tetragonal Zn<sub>3</sub>BeO<sub>4</sub> in I-42m, #121 by r²SCAN -> rms displacement of Zn along c at 298 K 0.083 Å, u<sub>rms</sub> of Zn perpendicular to c at 298 K 0.079 Å, rms displacement of Be along c at 298 K 0.079 Å, u<sub>rms</sub> of Be perpendicular to c at 298 K 0.077 Å, rms displacement of O along c at 298 K 0.079 Å, u<sub>rms</sub> of O perpendicular to c at 298 K 0.075 Å
orthorhombic InGa<sub>2</sub>N<sub>3</sub> in Cmc2<sub>1</sub>, #36 by r²SCAN -> root-mean-square displacement of indium atoms along a at 298 K 0.064 Å, In rms displacement from equilibrium along b, ⟨u_b²⟩^(1/2), at 298 K 0.065 Å, rms displacement of In along c at 298 K 0.069 Å, root-mean-square displacement of gallium atoms along a at 298 K 0.060 Å, Ga rms displacement from equilibrium along b, ⟨u_b²⟩^(1/2), at 298 K 0.060 Å, rms displacement of Ga along c at 298 K 0.062 Å
orthorhombic calcium tin oxide by r²SCAN -> root-mean-square displacement of calcium atoms along a at 298 K 0.076 Å, Ca rms displacement from equilibrium along b, ⟨u_b²⟩^(1/2), at 298 K 0.086 Å, rms displacement of Ca along c at 298 K 0.080 Å, root-mean-square displacement of tin atoms along a at 298 K 0.053 Å, Sn rms displacement from equilibrium along b, ⟨u_b²⟩^(1/2), at 298 K 0.053 Å, rms displacement of Sn along c at 298 K 0.055 Å
orthorhombic Y<sub>2</sub>Se<sub>2</sub>S in Immm, #71 by r2SCAN+rVV10 -> root-mean-square displacement of yttrium atoms along a at 298 K 0.084 Å, Y rms displacement from equilibrium along b, ⟨u_b²⟩^(1/2), at 298 K 0.092 Å, rms displacement of Y along c at 298 K 0.096 Å, root-mean-square displacement of selenium atoms along a at 298 K 0.094 Å, Se rms displacement from equilibrium along b, ⟨u_b²⟩^(1/2), at 298 K 0.082 Å, rms displacement of Se along c at 298 K 0.100 Å